DFT results

r2SCAN meta-GGA predicts that Th2TcCo3 (space group C2/m) has a largest local moment of 1.59 μB, a saturation magnetisation μ_0M_s of 0.18 T, a Fermi-level spin polarization magnitude of 17 % and an energy by which FM order is favored over the best competing order of -27 meV per magnetic atom.

r2SCAN meta-GGA predicts that cubic TiFeBe4 (space group F-43m, No. 216) has a largest local moment of 1.17 μB, a saturation magnetisation μ_0M_s of 0.00 T and a Fermi-level spin polarization magnitude of 99 %.

r2SCAN meta-GGA predicts that CoPt4Be3 (space group I4/mmm) has a largest local moment of 1.95 μB, a saturation magnetisation μ_0M_s of 0.00 T, a Fermi-level spin polarization magnitude of 0.00 % and an energy by which FM order is favored over the best competing order of -80.9 meV per magnetic atom.

r2SCAN meta-GGA predicts that cubic WAl (space group Pm-3m, No. 221) (remark: the magnetic order is undecided) has a largest local moment of 0.48 μB, a saturation magnetisation μ_0M_s of 0.00 T, a Fermi-level spin polarization magnitude of 0.00 % and an energy by which FM order is favored over the best competing order of -3 meV per magnetic atom.